Calculated properties

EOM-CCSD run on SrMg2F6 (space group P-31m) finished: average transition energy of the F-center absorption band at the EOM-CCSD level = 4.67 eV, F-centre transition energy (lowest band component, EOM-CCSD) = 4.25 eV, energy splitting ΔE of the F center's optical absorption band in EOM-CCSD = 0.85 eV